Simulation summary

Formula  Symmetry  Theory  Result
Hf4Fe2Al5  P2/m  r2SCAN  mean field temperature 470 K; Curie Weiss temperature 470 K; magnon bandwidth 603 meV
monoclinic V3SrNa2O9  P2_1/c, no. 14  r²SCAN+U  mean field temperature 16 K; Curie Weiss temperature -16 K; magnon bandwidth 8.5 meV; fastest magnon speed 6.9 km/s; slowest magnon speed 0.38 km/s
monoclinic In3Co2Y3  C2/m, no. 12  r2SCAN  mean field temperature 1040 K; Curie Weiss temperature 978 K; magnon bandwidth 923 meV
monoclinic Sr2MnB2O6  C2/m, no. 12  r²SCAN+U  mean field temperature 19 K; Curie Weiss temperature -25 K
monoclinic V3TiLi3O8  C2/m, no. 12  r2SCAN  mean field temperature 351 K; Curie Weiss temperature -128 K
rhombohedral NiPbF6  R-3, no. 148  r²SCAN+U  mean field temperature 7.6 K; Curie Weiss temperature -16 K
tetragonal NiCeLi2O4  I-4m2, no. 119  r2SCAN  mean field temperature 415 K; Curie Weiss temperature -415 K
rhombohedral MnS2O8  R3, no. 146  r²SCAN+U  mean field temperature 68 K; Curie Weiss temperature 57 K
Ca2FeN2  Pnma  r2SCAN  mean field temperature 1240 K; Curie Weiss temperature -1230 K; magnon bandwidth 195 meV
rhombohedral Mn2K3O8  R-3m, no. 166  r2SCAN  mean field temperature 119 K; Curie Weiss temperature 119 K; magnon bandwidth 207 meV
CrNbO4  C2/m  r²SCAN+U  mean field temperature 72 K; Curie Weiss temperature 56 K; magnon bandwidth 21 meV; fastest magnon speed 2.1 km/s; slowest magnon speed 0.34 km/s
triclinic PdRbH2F8  P-1, no. 2  r2SCAN  mean field temperature 25 K; Curie Weiss temperature 25 K; magnon bandwidth 34 meV
V5As  Cmmm  r2SCAN  mean field temperature 86 K; Curie Weiss temperature 86 K; magnon bandwidth 223 meV
orthorhombic VNaCsTe3  Cmcm, no. 63  r²SCAN+rVV10  mean field temperature 264 K; Curie Weiss temperature 248 K; magnon bandwidth 290 meV; fastest magnon speed 12 km/s